Calculated properties

[PBEsol+DMFT] Ti3Se (#63): coefficient of the T-linear term in the electronic heat capacity = 8.796 mJ/(mol K²)